First-principles data

compound, symmetry, method, imaginary refractive index k of the film at 248 nm, film n at 248 nm
BaSrOs2Ir2B4, P-4m2, "r2SCAN, with independent particles", 1.63, 2.77
Au4Pb4Rb, "P4_2/nmc, tetragonal", "r2SCAN, with independent particles", 1.94, 1.04
Fe3O14Si2Sr3Ta, "P321, trigonal", "r2SCAN+U with the gap of HSE06, with independent particles", 0.40, 2.35
monoclinic CoO6V2, -, "r2SCAN+U with the gap of HSE06, with independent particles", 1.56, 2.69